Ga2Si2O7 (space group P2_1/c) was studied in r²SCAN, where its mean on site force constant (Ga) equals 320 N/m, its mean on site force constant (Si) equals 745 N/m and its mean on site force constant (O) equals 346 N/m.
Within r2SCAN+rVV10, Rb2Mg3SnAs4 (space group Cm) is found to have a states at the Fermi level per eV per atom of its element (Sn 5s) of 0.005, a states at the Fermi level per eV per atom of its element (Sn 5p) of 0.003, a states at the Fermi level per eV per atom of its element (As 4s) of 0.001 and a states at the Fermi level per eV per atom of its element (As 4p) of 0.026.
Within r2SCAN+rVV10, In6SnBi2 (space group C2/m) is found to have a mean Bader basin volume (In) of 26.4 Å³, a mean Bader basin volume (Sn) of 29.8 Å³ and a mean Bader basin volume (Bi) of 33.1 Å³.
Ba4Mg2AgAuSn4 (space group Imm2) was studied in GGA-PBEsol (remark: doubtful: it relaxed to a cell whose proportions differ from the given one's by over 8%), where its lowest optical phonon at the zone centre (negative if imaginary) equals 30.61 cm⁻¹.
Within r²SCAN, Y2Hf4Al3N3 (space group C2/c) is found to have an electrons per atom (filled shells, Y 4d) of 1.9, a band centre from the Fermi level (filled shells, Y 4d) of -2.57 eV, an electrons per atom (filled shells, Hf 5d) of 2.7, a band centre from the Fermi level (filled shells, Hf 5d) of -3.02 eV, an electrons per atom (filled shells, Al 3p) of 2.4 and a band centre from the Fermi level (filled shells, Al 3p) of -2.87 eV.
Ag3Ga4 (space group P-1) was studied in r²SCAN, where its elastic constant (C45) equals -0.3 GPa, its elastic constant (C46) equals -0.1 GPa and its elastic constant (C56) equals 8.1 GPa.
Within LDA, a neutral vacancy on the tellurium sublattice (VTe) (site 6 of 7) in ordered W0.5Mo0.5S0.25Te1.75 (space group P3m1) (36-atom cell, from the pure elements) (remark: doubtful: it includes the strain energy of another functional's geometry) is found to have a formation energy of 2.3 eV.
SbB2O4F (space group P3_2) was studied in r²SCAN, where its bulk modulus equals 78 GPa.